DFT (r2SCAN) predicts that a randomly substituted solid solution of Y0.667Sc5.333WO12 [R-3, no. 148] has an energy of mixing of 7.2 meV atom⁻¹, an Ω (regular solution model) of 0.232 eV per shared site, a crystal density of 5.10 g cm⁻³ and a (V − V_Vegard)/V_Vegard of 0.2 %.
DFT (r2SCAN) predicts that a random alloy of Cu3V0.5As1.5O8 [P-1] has an energy of mixing of 0.7 meV atom⁻¹, an Ω (regular solution model) of 0.025 eV per shared site, a net spin magnetic moment per atom of 0.00 μB per atom, a crystal density of 4.91 g cm⁻³ and a (V − V_Vegard)/V_Vegard of -0.1 %.
DFT (r2SCAN) gives a randomly substituted solid solution of Zr5Pt1.5Sb1.5 [P6_3/mcm, no. 193] an energy of mixing of 13.5 meV atom⁻¹, an Ω (regular solution model) of 0.144 eV per shared site, a net spin magnetic moment per atom of 0.00 μB per atom, a crystal density of 9.08 g cm⁻³ and a (V − V_Vegard)/V_Vegard of 0.4 %.
DFT (r2SCAN) gives a randomly substituted solid solution of In6W0.75Te0.25O12 [R-3, no. 148] an energy of mixing of -0.1 meV atom⁻¹, an Ω (regular solution model) of -0.009 eV per shared site, a crystal density of 7.46 g cm⁻³ and a (V − V_Vegard)/V_Vegard of 0.0 %.
DFT (r2SCAN) predicts that a random alloy of SrAg0.75Cu0.25As [P63/mmc] has an energy of mixing of 4.3 meV atom⁻¹, an Ω (regular solution model) of 0.069 eV per shared site, a crystal density of 5.91 g cm⁻³ and a (V − V_Vegard)/V_Vegard of 0.2 %.
DFT (r2SCAN) gives a random alloy of Ga0.733As0.267P [F-43m] (remark: The cell didn't keep the structure that is given, since its atoms moved up to 0.9 Å from their sites and it was strained by 7%, so its values are those of a distorted form) an energy of mixing of 11.2 meV atom⁻¹, an Ω (regular solution model) of 0.115 eV per shared site, a crystal density of 4.03 g cm⁻³ and a (V − V_Vegard)/V_Vegard of -0.9 %.